a learned potential, harmonic, on a structure that the potential relaxed and DFT didn't predicts that V36Rh17SiC18 [#187] (element: Si) has an upper-to-lower edge frequency ratio of the lowest phonon band gap (machine-learning potential, 1 if no gap) of 1.03, a ZPE (MLIP) of 65.0 meV/atom, a S_vib (298 K, MLIP) of 1447 J/(mol K), a Si-projected average phonon frequency ⟨ω⟩ (ML potential) of 200 cm-1 and a 1D u_rms (Si, 298 K, ML potential) of 0.129 Å.
PET-OMat, harmonic, on a structure that the potential relaxed and DFT didn't gives Fe5Pd [#129] an upper-to-lower edge frequency ratio of the lowest phonon band gap (machine-learning potential, 1 if no gap) of 1, a ZPE (MLIP) of 37.2 meV/atom and a S_vib (298 K, MLIP) of 170.4 J/(mol K).
PET-OMat, harmonic, on a structure that the potential relaxed and DFT didn't predicts that La2FeS4 [#119] has an upper-to-lower edge frequency ratio of the lowest phonon band gap (machine-learning potential, 1 if no gap) of 1, a ZPE (MLIP) of 32.5 meV/atom and a S_vib (298 K, MLIP) of 230.3 J/(mol K).
PET-MAD, harmonic, on a structure that the potential relaxed and DFT didn't gives AlSnN [P3m1] an upper-to-lower edge frequency ratio of the lowest phonon band gap (machine-learning potential, 1 if no gap) of 1, a ZPE (MLIP) of 68.1 meV/atom and a S_vib (298 K, MLIP) of 70.2 J/(mol K).
PET-MAD, harmonic, on a structure that the potential relaxed and DFT didn't gives RhOSe [Pnma] an upper-to-lower edge frequency ratio of the lowest phonon band gap (machine-learning potential, 1 if no gap) of 1.09, a ZPE (MLIP) of 51.4 meV/atom and a S_vib (298 K, MLIP) of 70.2 J/(mol K).
PET-MAD, harmonic, on a structure that the potential relaxed and DFT didn't predicts that CuAuSe [#62] has an upper-to-lower edge frequency ratio of the lowest phonon band gap (machine-learning potential, 1 if no gap) of 1.11, a ZPE (MLIP) of 23.3 meV/atom and a S_vib (298 K, MLIP) of 129.6 J/(mol K).
a learned potential, harmonic, on a structure that the potential relaxed and DFT didn't predicts that TiNb2Te6 [#162] has an upper-to-lower edge frequency ratio of the lowest phonon band gap (machine-learning potential, 1 if no gap) of 1.12, a ZPE (MLIP) of 24.3 meV/atom and a S_vib (298 K, MLIP) of 360.9 J/(mol K).
a learned potential, harmonic, on a structure that the potential relaxed and DFT didn't gives CuTaMoO6 [#1] an upper-to-lower edge frequency ratio of the lowest phonon band gap (machine-learning potential, 1 if no gap) of 1.03, a ZPE (MLIP) of 66.7 meV/atom and a S_vib (298 K, MLIP) of 193.5 J/(mol K).
a learned potential, harmonic, on a structure that the potential relaxed and DFT didn't gives HfBi [#63] an upper-to-lower edge frequency ratio of the lowest phonon band gap (machine-learning potential, 1 if no gap) of 1, a ZPE (MLIP) of 19.3 meV/atom and a S_vib (298 K, MLIP) of 88.2 J/(mol K).
a learned potential, harmonic, on a structure that the potential relaxed and DFT didn't gives CuTa2O6 [P21/c] (element: Cu) an upper-to-lower edge frequency ratio of the lowest phonon band gap (machine-learning potential, 1 if no gap) of 1, a ZPE (MLIP) of 67.6 meV/atom, a S_vib (298 K, MLIP) of 181.8 J/(mol K) and a Cu-projected average phonon frequency ⟨ω⟩ (ML potential) of 190 cm-1.
PET-MAD, harmonic, on a structure that the potential relaxed and DFT didn't gives ZnSnSiO5 [#2] an upper-to-lower edge frequency ratio of the lowest phonon band gap (machine-learning potential, 1 if no gap) of 1.03, a ZPE (MLIP) of 79.6 meV/atom and a S_vib (298 K, MLIP) of 140.8 J/(mol K).
a learned potential, harmonic, on a structure that the potential relaxed and DFT didn't predicts that BiCoTeO6 [#163] has an upper-to-lower edge frequency ratio of the lowest phonon band gap (machine-learning potential, 1 if no gap) of 1.02, a ZPE (MLIP) of 73.2 meV/atom and a S_vib (298 K, MLIP) of 165.6 J/(mol K).
a learned potential, harmonic, on a structure that the potential relaxed and DFT didn't predicts that OsPTe [#14] (element: Te) has an upper-to-lower edge frequency ratio of the lowest phonon band gap (machine-learning potential, 1 if no gap) of 1.32, a ZPE (MLIP) of 43.9 meV/atom, a S_vib (298 K, MLIP) of 78.6 J/(mol K), a Te-projected average phonon frequency ⟨ω⟩ (ML potential) of 169 cm-1 and a 1D u_rms (Te, 298 K, ML potential) of 0.054 Å.
a learned potential, harmonic, on a structure that the potential relaxed and DFT didn't predicts that Li2Sr2Ca2Ge2Te4Se3 [R-3m] has an upper-to-lower edge frequency ratio of the lowest phonon band gap (machine-learning potential, 1 if no gap) of 1.12, a ZPE (MLIP) of 25.7 meV/atom and a S_vib (298 K, MLIP) of 596 J/(mol K).
a learned potential, harmonic, on a structure that the potential relaxed and DFT didn't gives Na3Mg6ScP6O24 [R-3c] (element: Mg) an upper-to-lower edge frequency ratio of the lowest phonon band gap (machine-learning potential, 1 if no gap) of 1.01, a ZPE (MLIP) of 90.1 meV/atom, a S_vib (298 K, MLIP) of 612 J/(mol K), a Mg-projected average phonon frequency ⟨ω⟩ (ML potential) of 280 cm-1 and a 1D u_rms (Mg, 298 K, ML potential) of 0.167 Å.
PET-MAD, harmonic, on a structure that the potential relaxed and DFT didn't predicts that Si2Bi2Se [#10] has an upper-to-lower edge frequency ratio of the lowest phonon band gap (machine-learning potential, 1 if no gap) of 1, a ZPE (MLIP) of 33.9 meV/atom and a S_vib (298 K, MLIP) of 194.5 J/(mol K).
a learned potential, harmonic, on a structure that the potential relaxed and DFT didn't gives Y7FeAl24O48 [#5] (element: Fe) an upper-to-lower edge frequency ratio of the lowest phonon band gap (machine-learning potential, 1 if no gap) of 1.03, a ZPE (MLIP) of 85.9 meV/atom, a S_vib (298 K, MLIP) of 1096 J/(mol K), a Fe-projected average phonon frequency ⟨ω⟩ (ML potential) of 211 cm-1 and a 1D u_rms (Fe, 298 K, ML potential) of 0.075 Å.
PET-MAD, harmonic, on a structure that the potential relaxed and DFT didn't gives AlSi [#51] an upper-to-lower edge frequency ratio of the lowest phonon band gap (machine-learning potential, 1 if no gap) of 1, a ZPE (MLIP) of 50.4 meV/atom and a S_vib (298 K, MLIP) of 45.8 J/(mol K).
PET-MAD, harmonic, on a structure that the potential relaxed and DFT didn't predicts that CaAuGaO4 [#14] has an upper-to-lower edge frequency ratio of the lowest phonon band gap (machine-learning potential, 1 if no gap) of 1.03, a ZPE (MLIP) of 63.9 meV/atom and a S_vib (298 K, MLIP) of 141.4 J/(mol K).
a learned potential, harmonic, on a structure that the potential relaxed and DFT didn't gives AlCrO3 [R-3] an upper-to-lower edge frequency ratio of the lowest phonon band gap (machine-learning potential, 1 if no gap) of 1, a ZPE (MLIP) of 87.2 meV/atom and a S_vib (298 K, MLIP) of 57.5 J/(mol K).
a learned potential, harmonic, on a structure that the potential relaxed and DFT didn't gives FeSb3C8N8H20F24 [#1] an upper-to-lower edge frequency ratio of the lowest phonon band gap (machine-learning potential, 1 if no gap) of 1.03, a ZPE (MLIP) of 162.1 meV/atom and a S_vib (298 K, MLIP) of 1158 J/(mol K).
PET-MAD, harmonic, on a structure that the potential relaxed and DFT didn't gives InZr2SiN5 [#15] an upper-to-lower edge frequency ratio of the lowest phonon band gap (machine-learning potential, 1 if no gap) of 1.02, a ZPE (MLIP) of 76.9 meV/atom and a S_vib (298 K, MLIP) of 154.8 J/(mol K).
a learned potential, harmonic, on a structure that the potential relaxed and DFT didn't predicts that PbGe7O16 [#5] has an upper-to-lower edge frequency ratio of the lowest phonon band gap (machine-learning potential, 1 if no gap) of 1.26, a ZPE (MLIP) of 78.7 meV/atom and a S_vib (298 K, MLIP) of 485 J/(mol K).
PET-OMat, harmonic, on a structure that the potential relaxed and DFT didn't gives NiHf2GeTe5 [#166] an upper-to-lower edge frequency ratio of the lowest phonon band gap (machine-learning potential, 1 if no gap) of 1.11, a ZPE (MLIP) of 20.7 meV/atom and a S_vib (298 K, MLIP) of 394.2 J/(mol K).
PET-MAD, harmonic, on a structure that the potential relaxed and DFT didn't predicts that PtSi3 [#164] has an upper-to-lower edge frequency ratio of the lowest phonon band gap (machine-learning potential, 1 if no gap) of 1, a ZPE (MLIP) of 47.9 meV/atom and a S_vib (298 K, MLIP) of 103.6 J/(mol K).
PET-MAD, harmonic, on a structure that the potential relaxed and DFT didn't predicts that CaMo3P [P-3m1] has an upper-to-lower edge frequency ratio of the lowest phonon band gap (machine-learning potential, 1 if no gap) of 1.09, a ZPE (MLIP) of 33.3 meV/atom and a S_vib (298 K, MLIP) of 154.5 J/(mol K).
a learned potential, harmonic, on a structure that the potential relaxed and DFT didn't gives CdZn2O3 [#36] an upper-to-lower edge frequency ratio of the lowest phonon band gap (machine-learning potential, 1 if no gap) of 1.33, a ZPE (MLIP) of 57.7 meV/atom and a S_vib (298 K, MLIP) of 139.8 J/(mol K).
PET-OMat, harmonic, on a structure that the potential relaxed and DFT didn't predicts that HfTi3O5 [#12] has an upper-to-lower edge frequency ratio of the lowest phonon band gap (machine-learning potential, 1 if no gap) of 1, a ZPE (MLIP) of 63.0 meV/atom and a S_vib (298 K, MLIP) of 170.1 J/(mol K).
PET-MAD, harmonic, on a structure that the potential relaxed and DFT didn't gives Ir3Cu5 [#213] an upper-to-lower edge frequency ratio of the lowest phonon band gap (machine-learning potential, 1 if no gap) of 1, a ZPE (MLIP) of 28.6 meV/atom and a S_vib (298 K, MLIP) of 276.0 J/(mol K).
PET-MAD, harmonic, on a structure that the potential relaxed and DFT didn't gives NiAuSn2Bi4 [C2/m] an upper-to-lower edge frequency ratio of the lowest phonon band gap (machine-learning potential, 1 if no gap) of 1.05, a ZPE (MLIP) of 17.8 meV/atom and a S_vib (298 K, MLIP) of 390.4 J/(mol K).
PET-MAD, harmonic, on a structure that the potential relaxed and DFT didn't gives SrSnC [Cmcm] an upper-to-lower edge frequency ratio of the lowest phonon band gap (machine-learning potential, 1 if no gap) of 1, a ZPE (MLIP) of 62.7 meV/atom and a S_vib (298 K, MLIP) of 96.3 J/(mol K).
PET-MAD, harmonic, on a structure that the potential relaxed and DFT didn't predicts that Ba2MoN2 [#62] has an upper-to-lower edge frequency ratio of the lowest phonon band gap (machine-learning potential, 1 if no gap) of 1.1, a ZPE (MLIP) of 41.2 meV/atom and a S_vib (298 K, MLIP) of 164.5 J/(mol K).